Computed values

DFT (r2SCAN) run on Zn3Cu9Ca2 [C222] finished: mean Bader effective charge QB of Ca = 1.35 e, mean Bader effective charge QB of Cu = -0.32 e, mean Bader effective charge QB of Zn = 0.06 e
r2SCAN shifted to the HSE06 gap run on Hf2Li6O7 [C2/c] finished: photon energy at which the direct absorption coefficient reaches 1 μm⁻¹ = 6.11 eV, theoretical blueshift of the absorption onset from the bandgap = 0.17 eV, photon energy at which the direct absorption coefficient reaches 10 μm⁻¹ = 6.78 eV, α at 589 nm (direct transitions only) = 0.00 per μm, ideal solar conversion efficiency of a 0.5 micron thick PV cell without phonon-assisted absorption = 0.0 %
hybrid DFT (HSE06) run on VO5P [C2/m] finished: theoretical electronic band gap = 3.4 eV
DFT (r2SCAN) run on GaAuPd2Sc4 [R-3m] finished: CIE 1976 lightness = 67, a* = 4, b* = 9, chroma in the CIE L*a*b* colour space = 10